DFT results

wurtzite-derived Zn<sub>2</sub>PN<sub>3</sub> by r2SCAN → electron density of states mass 0.33 m_e, effective density of conduction states at 300 K 4.8e+18 per cm³, distance to the next conduction band 1.92 eV, hole mass 0.90 m_e, hole density of states mass 1.6 m_e, effective density of valence states at 300 K 5e+19 per cm³
Li2PbO3, (010) film, about 14 Å thick, with Sn for the outermost Pb by HSE06 → computed smallest direct gap 2.488 eV
Ce<sub>6</sub>B<sub>2</sub>C<sub>3</sub>Br<sub>3</sub> (#10) by r2SCAN → colour CIELAB (L*) 62, colour CIELAB (a*) 0.00, colour CIELAB (b*) 3, colour CIELAB (C*) 3
NbS<sub>3</sub>-HP (#11) by r²SCAN+rVV10 → shear modulus 31 GPa, Young's modulus 75 GPa
MgAgAs (#129), lattice parameters set to MgAgSb values by HSE06 → computed band gap 0.00 eV
largely disordered PtTi on an amorphous HfO<sub>2</sub> substrate, with 2 O/nm² at the interface by r²SCAN with HSE06 band edges (remark: a learned potential made the glass; doubtful) → hole barrier 3.881 eV
LiCl (P63mc) by r2SCAN → rms displacement at 298 K (Li, c) 0.177 Å, rms displacement at 298 K (Li, perpendicular to c) 0.168 Å, rms displacement at 298 K (Cl, c) 0.157 Å, rms displacement at 298 K (Cl, perpendicular to c) 0.153 Å
HfNbO4 (P21/c), neutral hafnium vacancy (V_Hf), Hf-rich by r2SCAN → formation energy 3.57 eV
C17H14O6S (P-1) by r²SCAN+rVV10 → field gradient Vzz (S) 8.48 ×10²¹ V/m², field gradient's asymmetry (S) 0.14, quadrupole coupling size (S) 14.2 MHz, highest NQR line (S) 7.14 MHz
TlMo(AsO<sub>4</sub>)<sub>2</sub> (#2) by r²SCAN+U → computed band gap 1.23 eV
C<sub>4</sub>H<sub>17</sub>B<sub>11</sub> (#11) by r²SCAN+rVV10 → shear modulus 5.1 GPa, Young's modulus 13.2 GPa, Poisson ratio 0.28, density 1.12 g/cm³, hydrostatic bulk modulus 10.1 GPa, universal anisotropy index 0.98
kyawthuite (BiSbO4) (C2/c), O vacancy, site 8f at 0.1 0.09 0.96, in the growth that favours it most by r²SCAN with HSE06 band edges (remark: further charges may be stable) → formation energy with Fermi level at valence band top (charge +2) -3.54 eV, formation energy with Fermi level at valence band top (charge +1) -1.05 eV, formation energy with Fermi level at valence band top (charge 0) 1.32 eV, formation energy with Fermi level at valence band top (charge -1) 5.11 eV, formation energy with Fermi level at valence band top (charge -2) 8.93 eV
BaIr2B2 (Fddd) by r2SCAN → electron-phonon coupling constant λ 0.266, electrons' mean free path at 300 K 8.547 nm
PbWO4-III (P21/c), temperature: 300, mass of: Pb, mass: 40.0 by Boltzmann equation in r²SCAN, with Pb's mass set to 40 → mean lattice thermal conductivity at 300 K by the Boltzmann equation in r2SCAN, with one element's mass changed 1.02 W/(m K), lattice thermal conductivity in its best direction at 300 K by the Boltzmann equation in r2SCAN, with one element's mass changed 1.21 W/(m K), lattice thermal conductivity in its worst direction at 300 K by the Boltzmann equation in r2SCAN, with one element's mass changed 0.82 W/(m K), ratio of the best direction's lattice thermal conductivity to the worst's at 300 K by the Boltzmann equation in r2SCAN, with one element's mass changed 1.48, mean lattice thermal conductivity with one isotope of each element at 300 K by the Boltzmann equation in r2SCAN, with one element's mass changed 1.02 W/(m K), mean width of the phonons, as a share of their frequency, at 300 K by the Boltzmann equation in r2SCAN, with one element's mass changed 6.26 %
C6H14Cl2MnN2O4 (P21) by r²SCAN+rVV10 → mean spins with what they induce (Mn) 5 μB
Ce<sub>3</sub>GaS<sub>6</sub> (#36) by r2SCAN → magnetic moment 0.30 μB per atom